Calculated properties

C14H20CoCuN4O12 (P-1), (10-2) face, top layer a half layer of H2O2, then H
functional: r²SCAN+rVV10
surface energy: 0.23 J/m2

Be15CdSn16P32 (P-4), (110) face
functional: r2SCAN
surface energy: 0.96 J/m2

Cu2NiO3 (Pmmn), (001) face, top layer Ni, then O and 2 Cu
functional: r²SCAN+U
surface energy: 0.85 J/m2

B2 ruthenium monoaluminide, (110) face
functional: r2SCAN
surface energy: 2.44 J/m2

K5AuP2 (P63/mmc), (10-10) face, top layer a half layer of K, then K3AuP2
functional: r²SCAN+rVV10
surface energy: 0.33 J/m2

K3MoF6 (Fm-3m), (331) surface
functional: r²SCAN+U
remark: perhaps lowered by a distortion
surface energy: 0.33 J/m2

LiCr4N5 (C2/m), (201) face
functional: r2SCAN
surface energy: 1.41 J/m2

Ti2Al (P-62m), (10-10) surface, 17.3 Å film
functional: HSE06
remark: doubtful: it includes the strain energy of another functional's geometry
surface energy: 1.91 J/m2

SmCuS2 (P21/c), (010) face, top layer Sm, then S
functional: r2SCAN
surface energy: 0.95 J/m2

CrCo5 (Amm2), (010) surface, 6.1 Å film
functional: MEAM (force field)
surface energy: 2.01 J/m2

CaCu3Ga (I4mm), (112) face
functional: PBEsol
surface energy: 1.02 J/m2

Sr3Se2S (Immm), (103) face, top layer Sr3Se2S, then Sr3Se2S
functional: r²SCAN+rVV10
surface energy: 0.53 J/m2

D019 Mg3Sn, (10-11) face, top layer 2 Mg, then MgSn
functional: r2SCAN
surface energy: 0.64 J/m2

Sc2Si (Pnma), (102) face
functional: r²SCAN+rVV10
surface energy: 1.68 J/m2

FrPbAt3 (R-3c), (10-14) face
functional: r²SCAN+rVV10
surface energy: 0.19 J/m2

calcium tetraborate (CaB4O7) (Pmn21), (110) face, top layer BO, then 2 O
functional: r2SCAN
surface energy: 1.03 J/m2

Pt3In4 (R-3m), (0001) face
functional: r2SCAN
surface energy: 0.68 J/m2

Co2TiSi (Fm-3m), (100) surface, ending in half a plane of Co over TiSi
functional: r2SCAN
surface energy: 2.95 J/m2

roterbärite (CuPdBiSe3), (010) face, film thickness 11.9 Å
functional: HSE06
surface energy: 0.51 J/m2

Mo2CoB2 (Immm), (011) face, nonmagnetic calculation
functional: r2SCAN
surface energy: 3.77 J/m2

TaNbMoMn (P4mm), (110) face, film thickness 11.0 Å
functional: HSE06
remark: doubtful: it includes the strain energy of another functional's geometry
surface energy: 3.03 J/m2

CaAs (P-62m), (10-10) face, top layer Ca, then 2 As, Ca and Ca2As2
functional: r²SCAN+rVV10
surface energy: 1.13 J/m2

HfIrCuAl (F-43m), (110) surface, 8.8 Å film
functional: PET-OMAD-S (machine-learned potential)
surface energy: 1.69 J/m2

L12 MgAg3 (Pm-3m), (221) surface
functional: r2SCAN
surface energy: 1.03 J/m2

wurtsalt ZnZrN2 (P3m1), (11-20) surface, 4.9 Å film
functional: PET-MAD-S 1.6 (machine-learned potential)
surface energy: 1.72 J/m2

PtCu (I41/amd), (001) surface, 15.2 Å film
functional: TM
remark: doubtful: it includes the strain energy of another functional's geometry
surface energy: 2.34 J/m2

Sc5ZrRh6 (Cmmm), (010) surface, 13.5 Å film
functional: PBEsol
surface energy: 1.72 J/m2

ZnBeSi2N4 (Pc), (11-1) face
functional: r2SCAN
remark: may be polar
surface energy: 2.36 J/m2

Hf2NbIn (P4/mmm), (001) surface
functional: r²SCAN+rVV10
surface energy: 1.76 J/m2

NaCl-type scandium(II) oxide, (111) face
functional: r2SCAN
surface energy: 1.14 J/m2

antimony(V) chloride (SbCl5) (P63/mmc), (21-31) face
functional: r²SCAN+rVV10
surface energy: 0.09 J/m2

LaSbTe (P4/nmm), (101) face, top layer Te, then Sb
functional: r²SCAN+rVV10
surface energy: 0.77 J/m2